DFT results

r²SCAN+rVV10 gives Pm-3m Na3OCl(100) on Fm-3m MgO(100) a work of separation (WoS) of 0.517 J/m^2, a d_min (film–substrate) of 2.13 Å and a dipole potential step across the interface of -0.407 eV.